Simulation summary

When trigonal MgAl$_{2}$C$_{2}$ (0001) with a cubic Na$_{2}$S (111) overlayer is calculated with r2SCAN+rVV10 with HSE06 band edges, the valence offset (film less substrate) is -1.18 eV and the conduction offset (film less substrate) is -0.118 eV.

We ran HSE06 on hexagonal Cs$_{3}$Fe$_{2}$Cl$_{9}$ [P6$_{3}$/mmc, hexagonal] and found that its calculated least direct gap is 3.15 eV.